crystal  symmetry  case  method  E_ads^RPA(CO) [eV]
HfRh3B  Pm-3m  (100) face  RPA, on RPBE's structures  -1.69